crystal  symmetry  case  functional  remark  result
PbO  No. 62  (100) in-plane biaxial strain of -2%  r2SCAN+rVV10  -  lowest optical phonon at the zone centre (negative if imaginary) 16.17 cm⁻¹
Ba2ZnAsSb  P21/m  (100) surface, 14.9 Å film  HISS  -  surface ionization energy 3.48 eV
Ba₂SrSeO₆  No. 225  nitrogen substituting for oxygen (N_O)  r2SCAN with HSE06 band edges  -  emission width at 300 K (hole capture at charge -1) 0.60 eV
Ti₂Pd₂GeSi  No. 160  (0001) in-plane biaxial strain of -1.2%  r2SCAN  -  strain normal to the (0001) plane 0.913 %
SrTl (110)/InN (112̄0) stack  -  -  r2SCAN+rVV10  -  shortest distance across 2.41 Å; interface dipole -1.45 eV
EuNi₂Si₂N  No. 139  -  r2SCAN  -  mean Bader charge (Eu) 1.49 e; mean Bader charge (Ni) -0.54 e; mean Bader charge (Si) 0.95 e; mean Bader charge (N) -2.31 e
WOBr₄  No. 79  -  r2SCAN and r2SCAN+rVV10  -  largest Pockels coefficient 18.3 pm/V; largest n3r 226 pm/V; largest n3r over the permittivity along the field 27.7 pm/V
Y₂HfN₃  No. 164  -  r2SCAN  -  volume 13.4 Å³ per atom
K₃VO₃S  No. 11  oxygen interstitial (Oᵢ)  r2SCAN with HSE06 band edges  -  zero phonon line (hole capture at charge -1) 3.06 eV; relaxation energy (hole capture at charge -1) 2.45 eV
Ta₅B₆  No. 65  evaluated at temperature T = 600 K  r2SCAN  metallic, and in good metals electrons carry most of the heat; the lattice part leaves out scattering by electrons, so may be too high  lattice thermal conductivity 25 W/(m K); isotopically pure lattice thermal conductivity 25 W/(m K); lattice thermal conductivity in 100 nm grains 15 W/(m K); lattice thermal diffusivity 7.0 mm²/s; isochoric heat capacity 3.54 MJ/(m³ K); heat capacity weighted anharmonic linewidth percent of frequency 1.1
SrPd2Sb2  P4/nmm  (101) surface, ending in Sr over PdSb  r2SCAN  -  work function 3.27 eV
AlN  -  hafnium-lithium pair (Hf_Al–Li_Al)  r2SCAN  -  lowest energy found relative to the nearest pair (charge -1, 4.37 Å apart) 0.51 eV